Compound & Symmetry & Case & Theory & Remark & Result & experiment \\
\hline
Ge$_{3}$N$_{4}$ & I-43d & - & WC & doubtful: it includes the strain energy of another functional's geometry & ΔE$_{f}$ -0.06 eV per atom & Ge3N4 (phase not stated): formation enthalpy = -63 kJ/mol \\
Co5Ni3 & Cmmm & +1.5% uniaxial strain along [100] & r2SCAN & - & lattice parameter along the a axis 7.033 angstrom; cell length b 7.081 angstrom; lattice constant c 3.424 angstrom; mass density 9.169 g cm⁻³; avg. NN distance r$_{NN}$ 2.446 angstrom; shortest Ni–neighbor distance in the first coordination shell 2.434 angstrom & - \\
Lu$_{2}$IrCo & P4/mmm & at 5 GPa & r2SCAN & - & N(E) within ~0.2 eV of E$_{F}$ 0.345 states/eV per atom; mean Fermi velocity ⟨v$_{F}$⟩ 6.318 10⁵ m/s; spin polarization near E$_{F}$ 6.21 %; highest spin magnetic moment among all atomic sites 1.257 Bohr magnetons & - \\
In$_{2}$SiO$_{5}$ & Pnnm & - & r2SCAN & - & bulk modulus B$_{0}$ 114 GPa & - \\
Ba$_{2}$PdO$_{3}$ & Immm & - & r2SCAN + SOC & The undoped crystal's own electrons and holes change the coefficient by 10 μV/K or more up to 10¹⁸ per cm³ at 300 K, up to 10²⁰ at 600 K and up to 10²⁰ at 900 K, and the second set's often at heavier doping and lower temperature too. Those values, of which some even have their sign reversed, hang on the gap, and on giving electrons and holes the same relaxation time. r2SCAN usually makes a gap too narrow. HSE06 gives these bands a gap of 1.70 eV & undoped thermopower S at room temperature with relaxation time inversely proportional to the DOS -512 uV/K; undoped thermopower S at 600 K with relaxation time inversely proportional to the DOS -288 uV/K; undoped thermopower S at 900 K with relaxation time inversely proportional to the DOS -228 uV/K & - \\
Ta$_{2}$V$_{3}$B$_{12}$ & C2/m & - & r2SCAN & - & ΔE$_{f}$ -0.63 eV per atom & - \\
amorphous Y2O3 & - & interstitial Ag & HSE06 & this method missed its lab check; a learned potential made the glass & standard deviation of the site distribution of vertical levels for the +3 to +2 transition, referenced to the valence band top 1.04 eV; standard deviation of the site distribution of vertical levels for the +2 to +1 transition, referenced to the valence band top 0.14 eV; standard deviation of the site distribution of vertical levels for the 0 to +1 transition, referenced to the valence band top 0.39 eV; standard deviation of the site distribution of vertical levels for the 0 to -1 transition, referenced to the valence band top 0.36 eV; standard deviation of the site distribution of vertical levels for the -1 to 0 transition, referenced to the valence band top 0.39 eV & - \\
Zn2GaO2N & P63mc & - & r2SCAN+rVV10 & - & mass density 5.91 g cm⁻³; energy above the convex hull of competing phases 4 meV atom⁻¹; cohesive energy 4.17 eV per atom & - \\
Ni$_{2}$Mo & P6$_{3}$/mmc & - & SevenNet-0 (machine-learned potential) & - & lowest Γ-point phonon frequency excluding acoustic modes (imaginary reported as negative) 59.23 cm^-1 & - \\
Sr2Ge3O8 & C2/m & - & r2SCAN shifted to the HSE06 gap & - & n(0) 1.81; high-frequency dielectric constant 3.27; refractive index n (λ = 589 nm) 1.83; Δn (long-wavelength limit) 0.026; optical birefringence at 589 nm 0.027; V$_{d}$ 51 & - \\
CsPu(PO$_{4}$)$_{2}$ & P-3 & - & r2SCAN & - & mean atomic volume 17.4 A^3/atom & - \\
CuAl2-type Mo$_{2}$B(001) & - & outermost layer 2 Mo, subsurface B and, on the other side, outermost layer B, subsurface 2 Mo & r2SCAN & - & mean surface excess energy per unit area 3.04 J/m^2; directionally averaged mean tensile surface stress f 1.6 N/m & - \\